DFT results

formula & space group & functional & energy above hull [meV/atom] & cohesive energy [eV/atom] & states at Fermi level [per eV per atom] & unenhanced Sommerfeld coefficient [mJ/(mol K²)] & density [g/cm³] \\
\hline
Sc$_4$CS & Imma, no. 74 & DFT-r2SCAN & 51 & 5.44 & 0.63 & 8.94 & 3.19 \\